Calculated properties

Compound  Space group  Functional  Volume of the conventional unit cell [Å³]  Number of formula units Z
CaCo$_{3}$HfMgNaSi$_{3}$  P4/nmm  r2SCAN+rVV10  355.8  2